Calculated properties

orthorhombic BaCuO2 (001) (Cmcm), outermost layer BaCuO2, subsurface BaCuO2, pattern: 2 of 2 that end so, from the bulk band edges by r2SCAN meta-GGA → surface electron affinity (EA) 2.6 eV
ferroelectric orthorhombic HfO2, Sc on the Hf site next to Ta on the Hf site (Sc(Hf)–Ta(Hf)) by PBE0 (remark: some electrons of Sc_Hf–Ta_Hf(-5) may be the host's own; Sc_Hf–Ta_Hf(-5) may not be converged; some electrons of Ta_Hf(-4) may be the host's own) → binding energy of the complex (> 0 is attractive) for Sc(Hf)′ + Ta(Hf)′′′′ ⇌ (Sc(Hf)-Ta(Hf))′′′′′ -0.50 eV